DFT results

Formula; Symmetry; Case; Functional; Remark; Result
alpha-TiCl3; R-3; sheet, 2 layers; DFT (LDA); -; cleavage energy 0.25 J/m²
AuCuIn₂; P-3m1; -; DFT (LDA); -; "density of states within about 0.2 eV of the Fermi level 0.401 states/eV per atom; mean Fermi velocity 10.50 10⁵ m/s; Drude plasma energy (mean over directions) 8.385 eV; Drude plasma energy (in the basal plane) 8.617 eV; Drude plasma energy (along c) 7.899 eV; resistivity times mean free path, ρλ (mean over directions) 8.265 10⁻¹⁶ Ω m²"
ScAl2N3; I-4m2; -; SevenNet-0 (machine-learned potential); -; lowest optical phonon at the zone centre (negative if imaginary) 208.0 cm⁻¹
ε-TiH2; I4/mmm; -; AM05; doubtful; mean Fermi velocity 2.411 10⁵ m/s
RbMnBr3; P63/mmc; element: Mn; r2SCAN+U+V (U and V by linear response); -; largest moment of an atom by r2SCAN+U+V 4.60 μB
ScRe; P4/nmm; -; DFT (PBE); -; "density 9.83 g/cm³; energy above competing phases 127 meV/atom; cohesive energy 6.11 eV/atom; states at Fermi level 0.65 per eV per atom"
MoMn₂P₁₂; C2/c; -; DFT (r2SCAN); -; net moment 0.00 μB per atom
zirconium(IV) sulfide (ZrS₂); P6₃mc; two-dimensional crystal, 2 layers thick; PBE+D3(BJ); -; cleavage energy 0.40 J/m²
WCu; P4/nmm; -; PET-OMAD-S (machine-learned potential); -; "shear modulus (Hill average) 72.50 GPa; Young's modulus (Hill average) 195.5 GPa; elastic constant C11 285.6 GPa; elastic constant C12 223.0 GPa; elastic constant C13 143.4 GPa; elastic constant C33 343.4 GPa"
CdZnSeTe(11-20) slab; R3m; slab thickness = 4.4 Å; DFT (PBE); -; calculated smallest direct gap 2.056 eV
TlZrTe₃; Pmmn; -; r2SCAN+rVV10; -; energy of formation -0.69 eV per atom
Y₂CdO₄; Fd-3m; -; DFT (r2SCAN); -; volume 15.4 Å³ per atom